DFT results

DFT-r2SCAN gives GdMnGe in Pnma a cohesive energy of 4.39 eV/atom, a states at Fermi level of 0.44 per eV per atom, an unenhanced Sommerfeld coefficient of 3.12 mJ/(mol K²) and a density of 7.71 g/cm³.